Calculated properties

With DFT-r2SCAN, we obtain for tetragonal CoV7 (No. 139) a Curie transition temperature of 117 K, a mean-field transition temperature TMF of 152 K, a Weiss temperature θW of 148 K and a bandwidth of spin-wave excitations of 138 meV.
Calculations on RbCaVBr6 (P312) with r2SCAN+U+rVV10 yield a Curie transition temperature of 0.40 K, a mean-field transition temperature TMF of 0.58 K, a Weiss temperature θW of 0.58 K, a bandwidth of spin-wave excitations of 0.23 meV, a spin-wave exchange stiffness D of 1.0 meV Å² and an exchange stiffness of 0.00 pJ/m.
With r2SCAN+U, we obtain for monoclinic WCrMg2O6 (No. 14) a Curie transition temperature of 102 K, a mean-field transition temperature TMF of 149 K, a Weiss temperature θW of 92 K, a bandwidth of spin-wave excitations of 101 meV, a spin-wave exchange stiffness D of 88 meV Å² and an exchange stiffness of 1.4 pJ/m.
With DFT-r2SCAN, we obtain for cubic Ti4Ag3LaO12 (No. 204) a Curie transition temperature of 82 K, a mean-field transition temperature TMF of 94 K, a Weiss temperature θW of 94 K and a bandwidth of spin-wave excitations of 99 meV.
With DFT-r2SCAN, we obtain for tetragonal Rh2VCa (No. 123) a Curie transition temperature of 141 K, a mean-field transition temperature TMF of 156 K, a Weiss temperature θW of 156 K and a bandwidth of spin-wave excitations of 147 meV.
Calculations on Rb2ScV3F12 (R-3m) with DFT-r2SCAN yield a Curie transition temperature of 77 K, a mean-field transition temperature TMF of 204 K, a Weiss temperature θW of 204 K, a bandwidth of spin-wave excitations of 60 meV, a spin-wave exchange stiffness D of 23 meV Å² and an exchange stiffness of 0.25 pJ/m.
Calculations on monoclinic NiCu2F8 (No. 14) with r2SCAN+U yield a Curie transition temperature of 5.6 K, a mean-field transition temperature TMF of 8.6 K, a Weiss temperature θW of 8.6 K, a bandwidth of spin-wave excitations of 4.4 meV, a spin-wave exchange stiffness D of 6.3 meV Å² and an exchange stiffness of 0.04 pJ/m.